formula, symmetry, theory, result
CaSc2Zn9 intermetallic, "C2/m, no. 12", DFT (PBEsol), cell volume 393.9 Å³; number of atoms in the cell 24
copper tungsten oxide (Cu2W2O7), "P-1, no. 2", DFT (r2SCAN), cell volume 268.5 Å³; number of atoms in the cell 22
Pt2CuAl intermetallic, "I-4m2, no. 119", SevenNet-l3i5 (machine-learned potential), cell volume (8 atoms) 115.3 Å³; volume per atom 14.41 Å³
zirconium vanadium carbide (ZrV2C2), "R-3m, no. 166", r2SCAN+rVV10+SOC, cell volume (hexagonal axes) 176.1 Å³; number of formula units Z 3